Calculated properties

At the optB88-vdW level, LiVPtCd [F-43m] shows a cell volume V (Z = 4) of 246.3 Å³ and a volume per atom of 15.39 Å³. According to MACE-MPA-0 (machine-learned potential), the niobium gallium carbide Nb₆Ga₂C [P4/mmm] has a cell volume V (9 atoms) of 144.6 Å³.